Calculated properties

[HSE] Y2SnSiTe6 (Cmc21): theoretical least direct gap = 1.65 eV
[r²SCAN] As2LiNbO6 (C2, No. 5): theoretical least direct gap = 3.66 eV
[HSE] HKO (P21/c, No. 14): theoretical least direct gap = 5.62 eV
[r2SCAN+rVV10] K3Sc2AlSe6 (C2/m): theoretical least direct gap = 2.12 eV
[HSE] Br3Si (C2/m, No. 12): theoretical least direct gap = 5.17 eV, theoretical band gap with spin-orbit coupling = 5.09 eV
[HSE] Gd2Ru2O7 (Fd-3m): theoretical least direct gap = 1.77 eV, theoretical band gap with spin-orbit coupling = 1.56 eV
[HSE] Ca2Cl2Se (P-3m1, No. 164): theoretical least direct gap = 4.95 eV
[HSE] GeO6PdRh (P42nm, No. 102): theoretical least direct gap = 1.56 eV
[HSE] C7H12ClNO3S (P-1): theoretical least direct gap = 4.28 eV, theoretical band gap with spin-orbit coupling = 4.21 eV
[HSE] Ba2S8Zr3 (C2/m, No. 12): theoretical least direct gap = 2.56 eV, theoretical band gap with spin-orbit coupling = 2.40 eV
[HSE] C13H18ClNO (P-1, No. 2): theoretical least direct gap = 4.69 eV, theoretical band gap with spin-orbit coupling = 4.69 eV
[HSE] HInTe (C2/m, No. 12): theoretical least direct gap = 2.09 eV, theoretical band gap with spin-orbit coupling = 1.78 eV, theoretical least direct gap with spin-orbit coupling = 1.93 eV